Simulation summary

According to DFT (PBEsol), intermetallic Hf2CoRh (No. 123) has a density of states within about 0.2 eV of the Fermi level of 0.953 states/eV per atom and a mean Fermi velocity of 4.030 10⁵ m/s. According to r2SCAN meta-GGA, the strontium aluminum germanide Sr4Al5Ge6 (No. 36) has a formation energy of -0.5 eV per atom. According to r2SCAN meta-GGA, intermetallic Mg3AuIn (No. 221) has an interband ε2 (3 eV) of 9.4 and an interband ε2 (5 eV) of 2.1. According to PBE0, the N-Ti pair (N_O–Ti_Mg) in magnesium oxide MgO has a transition level above valence band (+2/+1) of 0.76 eV, a transition level above valence band (+1/0) of 4.45 eV and a transition level above valence band (0/-1) of 6.50 eV.